Calculated properties

Task: estimate the derived from r2SCAN and from AFQMC on cohesion (with the RPA's size correction) result for Ca5P8 (C2/m).
Answer: cohesive energy by AFQMC per volume 0.174 eV/Å³